DFT results

monoclinic F19Fe3Sr5 (space group Cc) by HSE06 → computed bandgap 4.88 eV
(114)-oriented tetragonal Al4GeP3 surface (space group P-4m2) by PBEsol → surface energy σ 0.91 J m-2
monoclinic GeO5SnSr (space group C2/c) by r²SCAN → r2SCAN high-frequency relative permittivity 3.46
trigonal AlFe8Nb2Ta (space group P3m1) by r²SCAN → density of states at the Fermi level with spin-orbit coupling 0.71 per eV per atom, cohesive energy including spin-orbit coupling 5.14 eV per atom
hexagonal Ge2Pt3Sn (space group P6/mmm) by r²SCAN → computed bandgap 0.00 eV
monoclinic F8Hg2In (space group C2/m) by r2SCAN+rVV10 → mh at 20° to [100] 0.61 m_e, mh* (20° from c*) 4.3 m_e, b-axis hole effective mass 7.0 m_e
orthorhombic O3SmV (space group Pnma) by r2SCAN+U → Sm root mean square displacement (1D RMSD) at 298 K 0.066 Å, V root mean square displacement (1D RMSD) at 298 K 0.056 Å, O root mean square displacement (1D RMSD) at 298 K 0.074 Å
orthorhombic Fe4Ge2Si2Ti3 (space group Immm) by r²SCAN → Si-site Vzz 2.46 ×10²¹ V/m², quadrupole asymmetry parameter for silicon 0.65